Computed values

Ca2GeP2 (space group P21/c, #14) by r2SCAN -> E(VB) − E(VB−1) 0.00 eV